Computed values

We ran vdW-DF3-opt2 on marcasite-type RuP₂ and found that its volume of the conventional unit cell (Z = 2) is 87.54 Å³. We ran DFT-r2SCAN on KOsO₂(OH)₂ in #4 and found that its unit-cell volume is 165.4 Å³ and its number of atoms in the cell is 16. We ran r2SCAN+D3(BJ) on TaPt₂S₃Te₃ in #8 and found that its volume of the unit cell (18 atoms) is 413.0 Å³. When TaSn₂S₄Se₂ in #12 is calculated with r2SCAN+rVV10, the unit cell volume is 423.3 Å³, the number of atoms in the cell is 18 and the volume per atom is 23.52 Å³. We ran DFT-r2SCAN on Mg3Ga in Pm-3m and found that its unit cell volume (4 atoms) is 79.81 Å³. When GdCl₃ in #176 is calculated with MACE-MPA-0 (machine-learned potential), the unit cell volume (8 atoms) is 203.1 Å³ and the volume per atom is 25.38 Å³. We ran PET-OMAD-S (machine-learned potential) on Nb₂W₃ in #166 and found that its unit-cell volume (hexagonal axes, Z = 3) is 245.1 Å³. We ran r2SCAN-L on Ta₂VMo₃ in #123 and found that its conventional cell volume (Z = 1) is 96.42 Å³.